DFT results

| Crystal | Space group | Theory | Result |
|---|---|---|---|
| Au3Cd3Sn7 | P3m1 | DFT-r2SCAN | unit-cell volume 363.1 Å³; number of formula units Z 1; volume per atom 27.93 Å³ |
| HfTaSi | Ima2 | DFT-PBEsol | cell volume 202.3 Å³; number of formula units Z 4 |
| BeCd3Te4 | I-42m | DFT-r2SCAN | cell volume V (Z = 2) 505.4 Å³ |
| cubic Sr2CaWO6 | - | PET-OMat-S (machine-learned potential) | cell volume 586.5 Å³; number of atoms in the cell 40 |
| NaAg2ScCl6 | R-3 | PET-OMat-S+D3(BJ) (machine-learned potential) | unit cell volume (hexagonal axes) 703.6 Å³; number of formula units Z 3 |
| Y3ThP4 | I4/mmm | DFT-r2SCAN | cell volume V 377.6 Å³; number of formula units Z 2; volume per atom 23.60 Å³ |
| Pd2Si | Fm-3m | DFT (LDA) | unit-cell volume (12 atoms) 176.5 Å³ |
| Ba2ZnCdO2Se2 | Pm | MACE-MPA-0 (machine-learned potential) | unit cell volume 388.6 Å³; number of atoms in the cell 16 |
| Sr39LaCu15CdO64 | C2 | r2SCAN+U | volume of the conventional unit cell (Z = 2) 3425 Å³; volume per atom 14.27 Å³ |
| ZrTe2 | P-3m1 | vdW-DF3-opt2 | unit cell volume 88.56 Å³; number of atoms in the cell 3 |
| ScCu2O4 | I41/a | DFT-HSE06 | volume of the conventional unit cell (28 atoms) 276.6 Å³ |
| Zr4PdPt | P4/mmm | DFT-HSE06 | unit cell volume (Z = 1) 119.6 Å³ |
| monoclinic AlGaO3 | C2/m | MACE-MPA-0 (machine-learned potential) | cell volume (Z = 4) 207.9 Å³ |
| CuPt-ordered InGaSb2 | - | DFT-r2SCAN | unit cell volume (hexagonal axes) 384.8 Å³; number of formula units Z 3; volume per atom 32.07 Å³ |
| W4Al | R-3m | DFT-r2SCAN | unit cell volume (hexagonal axes) 234.8 Å³; number of formula units Z 3 |
| Na4WMo3O14 | C2/c | r2SCAN+rVV10 | conventional cell volume 1228 Å³; number of atoms in the cell 88; volume per atom 13.95 Å³ |